Computed values

LAK run on Ge1 Hf1 Ni1 (F-43m) finished: volume of the conventional unit cell (Z = 4) = 203.4 Å³